Simulation summary

GaPt2Ba [No. 194] | r2SCAN | mean atomic volume 23.8 Å3/atom